- yttrium scandium indium nitride (YSc2InN4) (P4/mmm): DFT-LDA volume of the unit cell (8 atoms) 97.01 Å³, volume per atom 12.13 Å³
- Zr3Ti3SiAs2 (P-62m): DFT (PBEsol) volume of the conventional unit cell 154.4 Å³, number of atoms in the cell 9, volume per atom 17.15 Å³
- barium copper telluride (Ba2CuTe3) (P-6): PET-OMat-S (machine-learned potential) conventional cell volume (6 atoms) 298.1 Å³
- ScRh3B (Pmm2): r2SCAN meta-GGA conventional cell volume 1102 Å³, number of formula units Z 16
- Sc-Co-Ni compound Sc2Co3Ni (P63/mmc): r2SCAN meta-GGA volume of the conventional unit cell (12 atoms) 164.4 Å³
- RbAgCuTaS4 (Ama2): r2SCAN meta-GGA volume of the unit cell (32 atoms) 847.0 Å³
- Nd2B5C3 (Amm2): r2SCAN meta-GGA volume of the conventional unit cell (20 atoms) 229.6 Å³
- bismuth gallium oxide (BiGaO3) (R3c): HSE06 hybrid DFT unit cell volume (hexagonal axes) 366.0 Å³, number of formula units Z 6, volume per atom 12.20 Å³
- Au2PdInSb (P3m1): PET-OMat-S (machine-learned potential) conventional cell volume 111.9 Å³, number of formula units Z 1, volume per atom 22.39 Å³
- α-tungsten monoboride (I41/amd): DFT (PBE) unit-cell volume 167.8 Å³, number of atoms in the cell 16
- RhSbS (P213): MACE-MPA-0 (machine-learned potential) unit cell volume 226.2 Å³, number of formula units Z 4, volume per atom 18.85 Å³
- Eu-Sc-In compound EuScIn6 (P4/mmm): r2SCAN meta-GGA volume of the unit cell (8 atoms) 193.8 Å³, volume per atom 24.23 Å³
- Bi3SbS6 (Pmc21): r²SCAN+rVV10 unit cell volume (Z = 2) 500.6 Å³
- strontium hydride iodide (P4/nmm): HSEsol unit cell volume 153.1 Å³, number of formula units Z 2
- Ti-Mn-Co compound Ti2MnCo3 (Cmmm): r2SCAN meta-GGA unit cell volume (Z = 2) 153.6 Å³, volume per atom 12.80 Å³
- Ta-Nb-Mo compound TaNb3Mo4 (Pmmm): HSE06 hybrid DFT conventional cell volume 131.8 Å³, number of formula units Z 1